Simulation summary

At the PBEsol level, MnB4 (Immm) (+0.5% biaxial strain in the (001) plane) shows a magnetic moment per atom of 0.11 Bohr magnetons per atom.

According to r2SCAN+U, triclinic NbW3(PO4)6 (P1, triclinic) has a number of 2p electrons per oxygen atom in filled states of 5.0 and a band center ε_2p − E_VBM of occupied O states of -5.56 eV.

According to r2SCAN, LiYbPd2Sn4 (Amm2) has a real dielectric function ε_1(633 nm) of -0.38 and an imaginary part of the dielectric constant at a wavelength of 633 nm of 19.

According to r2SCAN, trigonal Pb3MgTa2O9 (P-3m1, trigonal) has a splitting of the top two valence bands of 0.25 eV.

At the r2SCAN level, orthorhombic CaZnSiO4 (Cmcm, orthorhombic) shows a number of 3d electrons per zinc atom in filled states of 9.9, a band center ε_3d − E_VBM of occupied Zn states of -4.49 eV, a number of 3p electrons per silicon atom in filled states of 0.9, a band center ε_3p − E_VBM of occupied Si states of -3.96 eV, a number of 2p electrons per oxygen atom in filled states of 5.3 and a band center ε_2p − E_VBM of occupied O states of -2.39 eV.

At the r2SCAN level, YCu2BiO2Se2 (Cmm2) (at 5 GPa) shows a V/N of 16.0 Å³/atom.

According to r2SCAN+rVV10, monoclinic VSe3 (P21/m, monoclinic) has a vib. free energy (50 K) of 31 meV atom⁻¹, a vib. free energy (100 K) of 26 meV atom⁻¹, a vib. free energy (200 K) of 6 meV atom⁻¹, a vib. free energy (298 K) of -25 meV atom⁻¹, a vib. free energy (600 K) of -162 meV atom⁻¹ and a vib. free energy (1000 K) of -404 meV atom⁻¹.

According to r2SCAN, orthorhombic LaAg2Al5 (Immm, orthorhombic) has a real dielectric function ε_1(633 nm) of 1.0 and an imaginary part of the dielectric constant at a wavelength of 633 nm of 34.

At the r2SCAN+rVV10 level, C8H8Br2CoN2S2 (C2/c) shows an elastic stiffness constant C44 of 7.9 GPa, an elastic stiffness constant C55 of 28.1 GPa, an elastic stiffness constant C66 of 6.5 GPa, an elastic stiffness constant C15 of 30.3 GPa, an elastic stiffness constant C25 of 5.0 GPa and an elastic stiffness constant C35 of 20.3 GPa.

At the r2SCAN+rVV10 with HSE06 band edges level, substitutional Fe on the Al site in tetragonal Al2BiSb (I-42d, tetragonal) shows a ZPL energy for electron capture by the 0 charge state of 0.68 eV, a lattice relaxation energy for electron capture by the 0 charge state of 0.07 eV, a vertical emission energy for radiative electron capture by the 0 state of 0.61 eV and a PL FWHM (300 K, electron capture, initial charge 0) of 0.14 eV.

According to r2SCAN, tetragonal MoMnAl (I4mm, tetragonal) has a computed energy band gap of 0.00 eV.

At the r2SCAN with HSE06 band edges level, substitutional Co on the Mg site in tetragonal Ag2MgGeO4 (I-4, tetragonal) (remark: further charges may be stable) shows a ZPL energy for hole capture by the 0 charge state of 1.40 eV, a Franck–Condon shift for hole capture at charge 0 of 0.46 eV, an average phonon energy ⟨ħω⟩ for hole trapping at a defect of charge 0 of 69 meV, a HR factor S, lower limit (h⁺ capture, charge state 0) of 6.7, a classical hole capture barrier (q = 0) of 0.48 eV and a luminescence peak if a centre of charge 0 captures a hole radiatively of 0.94 eV.